First-principles data

Within r²SCAN, V2CrCo9 in P4/mmm (remark: doubtful: the reference from which the result counts may be unsound) is found to have a ΔE_f of 0.09 eV atom⁻¹.

Within r2SCAN+rVV10, Cs4PtP2 in R-3m is found to have an E above hull of 21 meV/atom, an E_coh of 2.84 eV atom⁻¹, a crystallographic density D_x of 4.56 g cm⁻³ and a heat of formation with spin-orbit effects included of -0.502 eV atom⁻¹.

Within GGA-PBEsol, Al7N2P4As in R3m (in the Ga7N2P4As lattice) is found to have a minimum optical phonon frequency ω_min at the Γ point (imaginary modes negative) of 48.92 cm⁻¹.

RbPbRhF6 in F-43m (6 GPa) was studied in GGA-PBEsol (remark: doubtful), where its direction-averaged hole mass m_h (harmonic mean) equals 4.495 m0.

Tl4C2Te5Se in C2 was studied in r²SCAN, where its ΔE_f equals 0.20 eV atom⁻¹.

Within r²SCAN, a (111) slab of KTlHfTiTe4 in P2/m is found to have an E_surf of 0.23 J/m2.

The (111) surface of Bi3Rh3O11 in Pn-3 was studied in r²SCAN, where its E_surf equals 1.29 J/m2.

AgCu2AsS4 in Pmn21 was studied in r2SCAN, without spin-orbit coupling, over all directions, where its m_e* equals 0.15 m0.